{"formula": "SrYAgTe3", "sg": "P21/m", "xc": "r2SCAN+rVV10", "highest phonon frequency [cm-1]": 194, "highest longitudinal phonon frequency at gamma [cm-1]": 193, "mean phonon frequency [cm-1]": 101, "Debye temperature of the mean phonon frequency [K]": 194, "widest phonon gap [cm-1]": 0, "zero point energy [meV/atom]": 18.8}